Task: estimate the r²SCAN result for CaSnSiO5 in C2/c.
Answer: electron effective mass me* at 5° from c 0.41 m0, electron effective mass along the b axis 0.46 m0 and mn* at 5° to the bc-plane normal 0.47 m0

Q: What does r2SCAN+U give for LaMo2O6 in P21?
A: The ΔE_hull is 71 meV atom⁻¹ and the ρ is 5.64 g/cm³.